Calculated properties

Calculations on Pb2ZrSnO6 (Pmm2, orthorhombic) with DFT-PBE yield a unit cell volume of 145.1 Å³ and a number of atoms in the cell of 10.

With DFT (r2SCAN), we obtain for V2O5 (C2/m, monoclinic) a unit cell volume (14 atoms) of 192.5 Å³.

With DFT (r2SCAN), we obtain for Ca3SnSe4 (Pm-3m, cubic) a unit cell volume of 213.6 Å³, a number of atoms in the cell of 8 and a volume per atom of 26.70 Å³.

Calculations on LaTiC (Pmmn, orthorhombic) with DFT (r2SCAN) yield a unit cell volume of 125.8 Å³ and a number of formula units Z of 2.

Calculations on TaPt (Cmcm, orthorhombic) with DFT (r2SCAN) yield a unit cell volume of 132.8 Å³, a number of formula units Z of 4 and a volume per atom of 16.60 Å³.

With DFT-PBEsol, we obtain for RuNbO4 (I-4m2, tetragonal) a unit cell volume (12 atoms) of 140.9 Å³.

With PET-MAD-S 1.6 (machine-learned potential), we obtain for NaBiTe2 (R3m) a unit cell volume (hexagonal axes) of 404.9 Å³ and a number of atoms in the cell of 12.

With WC, we obtain for AlN (Fm-3m) a unit cell volume (Z = 4) of 66.69 Å³.

Calculations on half-Heusler ErNiBi (F-43m) with DFT-PBEsol yield a unit cell volume (12 atoms) of 260.6 Å³.

Calculations on UMoC2 (Pnma, orthorhombic) with DFT (r2SCAN) yield a unit cell volume of 202.7 Å³ and a number of atoms in the cell of 16.

Calculations on In2AlGaTe6 (P1, triclinic) with MACE-MPA-0 (machine-learned potential) yield a unit cell volume of 356.6 Å³ and a number of formula units Z of 1.

Calculations on Rh2CdIn (P4/mmm, tetragonal) with optB88-vdW yield a unit cell volume (Z = 1) of 67.20 Å³ and a volume per atom of 16.80 Å³.

Calculations on Sc2Au2SnGe (P-4m2, tetragonal) with DFT (r2SCAN) yield a unit cell volume of 128.2 Å³ and a number of formula units Z of 1.

With DFT (r2SCAN), we obtain for Na2SeS4 (Pnma, orthorhombic) a unit cell volume (28 atoms) of 683.8 Å³ and a volume per atom of 24.42 Å³.

With DFT (LDA), we obtain for Cs2Al2Se3S (Pm, monoclinic) a unit cell volume of 271.0 Å³, a number of atoms in the cell of 8 and a volume per atom of 33.87 Å³.

With SevenNet-0 (machine-learned potential), we obtain for La3Pd4Hg4 (Immm) a unit cell volume of 524.1 Å³ and a number of formula units Z of 2.

Calculations on TiWPS (P-6m2, hexagonal) with PET-OMat-S (machine-learned potential) yield a unit cell volume (8 atoms) of 126.2 Å³.

With hybrid DFT (HSE06), we obtain for α-BiNbO4 a unit cell volume (Z = 4) of 335.5 Å³.

With PET-OMat-S (machine-learned potential), we obtain for WAl12 (Im-3, cubic) a unit cell volume of 437.9 Å³ and a number of formula units Z of 2.

With DFT-PBEsol, we obtain for YPdAuAg (I-4m2, tetragonal) a unit cell volume (Z = 2) of 145.4 Å³ and a volume per atom of 18.17 Å³.

Calculations on BeTe (F-43m) with r²SCAN+rVV10 yield a unit cell volume of 180.1 Å³ and a number of atoms in the cell of 8.

With PET-OMAD-S (machine-learned potential), we obtain for HfTaGe (P4/nmm) a unit cell volume of 107.6 Å³ and a number of formula units Z of 2.

With OFR2, we obtain for TiNi5 (F-43m, cubic) a unit cell volume (Z = 4) of 271.3 Å³.

With LAK, we obtain for MgMnCu2N (P4/mmm, tetragonal) (remark: not the ground state; doubtful) a unit cell volume (Z = 1) of 65.48 Å³.

Calculations on WVSi4 (P4/mmm, tetragonal) with DFT-PBE yield a unit cell volume (Z = 1) of 79.63 Å³.

With r²SCANh, we obtain for GaAl2NP2 (Imm2, orthorhombic) a unit cell volume (12 atoms) of 200.2 Å³.

With revTPSS, we obtain for HoPt3 (Pm-3m, cubic) a unit cell volume of 66.36 Å³ and a number of formula units Z of 1.

With DFT (r2SCAN), we obtain for Ni6TlInN2 (Fm-3m, cubic) a unit cell volume (Z = 4) of 458.4 Å³.

With DFT (r2SCAN), we obtain for CrFe4 (I4/mmm, tetragonal) (remark: doubtful) a unit cell volume of 118.6 Å³ and a number of formula units Z of 2.

With MACE-MPA-0 (machine-learned potential), we obtain for TaRu2Pt (I-4m2, tetragonal) a unit cell volume of 121.5 Å³, a number of atoms in the cell of 8 and a volume per atom of 15.19 Å³.

Calculations on CoIrCuGe (F-43m, cubic) with DFT (r2SCAN) yield a unit cell volume of 202.4 Å³, a number of atoms in the cell of 16 and a volume per atom of 12.65 Å³.

Calculations on WMo (Fd-3m, cubic) with MS-B86bl yield a unit cell volume (16 atoms) of 251.2 Å³.